First-principles data

DFT-HSE06 gives Ba2PtO [I4/mcm, tetragonal] a conventional cell volume of 412.5 Å³ and a number of atoms in the cell of 16.
WC predicts that AlAuB4 [P6/mmm, hexagonal] has a volume of the unit cell of 56.64 Å³ and a number of formula units Z of 1.
DFT-HSE06 gives AgCuHgSiSe4 [I-4, tetragonal] a unit cell volume (16 atoms) of 389.0 Å³ and a volume per atom of 24.31 Å³.
r2SCAN+rVV10 predicts that Mg3SiPN5 [P6_3mc, hexagonal] has a unit cell volume (20 atoms) of 263.2 Å³ and a volume per atom of 13.16 Å³.
DFT-PBE predicts that Y4Sb2Se3 [P-43m, cubic] has a volume of the conventional unit cell (9 atoms) of 328.0 Å³.
DFT-r2SCAN gives MgRhTl [Cmcm, orthorhombic] a volume of the conventional unit cell (12 atoms) of 246.1 Å³.
MACE-MPA-0 (machine-learned potential) predicts that AuCu2 [Cmcm, orthorhombic] has a conventional cell volume (12 atoms) of 169.8 Å³.
r2SCAN+rVV10 gives Y3As2Te [P-3m1] a cell volume of 155.5 Å³ and a number of formula units Z of 1.
DFT-r2SCAN gives Ge3SeS2 [P3m1, trigonal] a unit cell volume (Z = 1) of 133.9 Å³ and a volume per atom of 22.31 Å³.
MACE-MPA-0 (machine-learned potential) gives MgCu2SiSe4 [I-42m] a unit cell volume (Z = 2) of 361.0 Å³ and a volume per atom of 22.56 Å³.
r2SCAN+SOC gives BaSrTiS4 [P2_1/m, monoclinic] a cell volume V of 383.5 Å³, a number of atoms in the cell of 14 and a volume per atom of 27.39 Å³.
MACE-MPA-0+D3(BJ) (machine-learned potential) predicts that InS [R3m, rhombohedral] has a volume of the unit cell (hexagonal axes, Z = 6) of 323.6 Å³.